PBEsol gives tetragonal Mn-Co-Fe-Ni compound Mn3CoFe6Ni6 (I4mm) a unit cell volume of 350.0 Å³ and a number of atoms in the cell of 32.
PBEsol predicts that Cs2SnBrClI4 (I4mm) has a unit cell volume (Z = 2) of 724.3 Å³.
PBEsol gives trigonal InBP2 (P3m1) a unit-cell volume of 141.7 Å³, a number of atoms in the cell of 8 and a volume per atom of 17.71 Å³.
r2SCAN predicts that RhPdCuGa (F-43m) has a cell volume V of 213.1 Å³ and a number of atoms in the cell of 16.
PET-OMAD-S (machine-learned potential) predicts that CdHgTe2 (I-42d) has a unit cell volume (16 atoms) of 551.1 Å³ and a volume per atom of 34.44 Å³.
PBEsol gives orthorhombic Ba-Mg-Bi compound Ba2MgBi2 (Cmc21) a conventional cell volume of 778.9 Å³ and a number of formula units Z of 4.
HISS predicts that HfIn2Zn (I-4m2) has a unit-cell volume (Z = 2) of 163.5 Å³ and a volume per atom of 20.44 Å³.
r2SCAN predicts that Zr4FePd (P4/mcc) has a conventional cell volume (12 atoms) of 234.7 Å³ and a volume per atom of 19.56 Å³.
r2SCAN gives orthorhombic Sr-Pd-Pt-In compound Sr2PdPtIn4 (Amm2) a unit cell volume of 394.2 Å³ and a number of atoms in the cell of 16.
r2SCAN gives orthorhombic barium titanium oxide (Ba3Ti3O8) (Cmcm) a volume of the conventional unit cell of 805.3 Å³ and a number of formula units Z of 4.
rMS-RPBEl predicts that monoclinic Be4Si3CN8 (C2) has a volume of the conventional unit cell (32 atoms) of 263.9 Å³ and a volume per atom of 8.246 Å³.
PBEsol predicts that Fe3Pd2Pt2Ni2 (Cm) has a conventional cell volume of 231.5 Å³ and a number of atoms in the cell of 18.
r2SCAN predicts that TaCoGe (F-43m) has a unit cell volume of 181.3 Å³, a number of atoms in the cell of 12 and a volume per atom of 15.11 Å³.
r2SCAN+rVV10+SOC predicts that In4AlSb5 (R3m) has a unit-cell volume (hexagonal axes) of 1005 Å³ and a number of formula units Z of 3.
GFN1-xTB (tight binding) predicts that tetragonal SiC3 (P-4m2) has a cell volume V (Z = 1) of 32.83 Å³ and a volume per atom of 8.207 Å³.
r2SCAN gives rhombohedral copper carbide (Cu3C) (R-3c) a unit cell volume (hexagonal axes, Z = 6) of 267.4 Å³.
r2SCAN+SOC gives half-Heusler ZrCoSb a volume of the unit cell (Z = 4) of 223.1 Å³.
r2SCAN gives tetragonal rubidium palladium hydride (Rb2PdH4) (I4/mmm) a unit cell volume (Z = 2) of 297.9 Å³.
r2SCAN gives rhombohedral lead bismuth arsenide (PbBiAs2) (R3m) a conventional cell volume (hexagonal axes, Z = 3) of 329.6 Å³.
PET-MAD-S 1.6 (machine-learned potential) predicts that rhombohedral Ca-In compound CaIn2 (R-3m) has a cell volume V (hexagonal axes, 9 atoms) of 259.5 Å³ and a volume per atom of 28.83 Å³.
HSE06 gives GePb3C3Sn (Cm) a conventional cell volume of 326.6 Å³, a number of atoms in the cell of 16 and a volume per atom of 20.41 Å³.
MACE-MPA-0 (machine-learned potential) predicts that HfTi2SiO8 (Pmm2) has a conventional cell volume (Z = 1) of 140.6 Å³.
BEEF-vdW predicts that orthorhombic tantalum tungsten molybdenum carbide (Ta2WMoC4) (Amm2) has a volume of the conventional unit cell of 176.9 Å³ and a number of atoms in the cell of 16.
r2SCAN predicts that hexagonal Ti-Sn compound TiSn (P63/mmc) has a volume of the conventional unit cell of 88.92 Å³, a number of atoms in the cell of 4 and a volume per atom of 22.23 Å³.